- HfTi<sub>2</sub>InB (hafnium titanium indium boride) (P4/mmm): AM05 wavenumber of the lowest-lying optical phonon at the Brillouin zone centre (negative if imaginary) 109.3 cm^-1
- LaYPt<sub>2</sub> intermetallic (Amm2): PET-MAD-S 1.6 (machine-learned potential) wavenumber of the lowest-lying optical phonon at the Brillouin zone centre (negative if imaginary) 62.20 cm^-1
- B3 N4 Sb1 (P-4m2): GFN1-xTB (tight binding) wavenumber of the lowest-lying optical phonon at the Brillouin zone centre (negative if imaginary) 77.69 cm^-1
- Ta₂NbWRu₂ (Cmmm, #65), at 15 GPa: r2SCAN wavenumber of the lowest-lying optical phonon at the Brillouin zone centre (negative if imaginary) 111.3 cm^-1
- CsLaS<sub>2</sub> (cesium lanthanum sulfide) (R3m): PBEsol wavenumber of the lowest-lying optical phonon at the Brillouin zone centre (negative if imaginary) 52.79 cm^-1, directionally averaged lattice thermal conductivity κ<sub>L</sub> at 300 K 2.581 W/m·K, κ<sub>L</sub> (⊥ c, 300 K) 3.170 W/m·K, c-axis lattice thermal conductivity at 300 K 1.401 W/m·K, mean κ<sub>lat</sub> of the monoisotopic crystal at T = 300 K 2.583 W/m·K
- Sr<sub>2</sub>RuH<sub>6</sub> (strontium ruthenium hydride) (Fm-3m): r2SCAN+D3(BJ)-ATM wavenumber of the lowest-lying optical phonon at the Brillouin zone centre (negative if imaginary) 138.6 cm^-1, mean high-frequency relative permittivity 4.027, orientationally averaged refractive index in the long-wavelength limit 2.007, Δn (n<sub>e</sub> − n<sub>o</sub>) 0.000
- zinc metagermanate (C2/m): PBEsol wavenumber of the lowest-lying optical phonon at the Brillouin zone centre (negative if imaginary) 93.78 cm^-1, directionally averaged lattice thermal conductivity κ<sub>L</sub> at 300 K 7.342 W/m·K, mean κ<sub>lat</sub> of the monoisotopic crystal at T = 300 K 7.431 W/m·K
- Ti<sub>5</sub>Mo intermetallic (Cmmm), fixed V<sub>5</sub>Mo cell: HSE06 wavenumber of the lowest-lying optical phonon at the Brillouin zone centre (negative if imaginary) 78.54 cm^-1
- Ag<sub>4</sub>SnSb (silver tin antimonide) (C2/m): PET-OMAD-S (machine-learned potential) wavenumber of the lowest-lying optical phonon at the Brillouin zone centre (negative if imaginary) 24.08 cm^-1
- BaNa2Mg (Fm-3m): PET-OMat-S (machine-learned potential) wavenumber of the lowest-lying optical phonon at the Brillouin zone centre (negative if imaginary) 87.60 cm^-1
- titania(B), +1% strain applied along the [001] axis: r2SCAN wavenumber of the lowest-lying optical phonon at the Brillouin zone centre (negative if imaginary) 131.6 cm^-1, mean high-frequency relative permittivity 5.521, orientationally averaged refractive index in the long-wavelength limit 2.350 [measured: unstrained TiO2 (anatase, I41/amd): refractive index = 2.5; unstrained TiO2 (rutile, P42/mnm): electronic permittivity = 7.33 (low temperature)]
- Ba1 Cs2 S1 Se3 Zn2 (Cm): HSE06 wavenumber of the lowest-lying optical phonon at the Brillouin zone centre (negative if imaginary) 38.84 cm^-1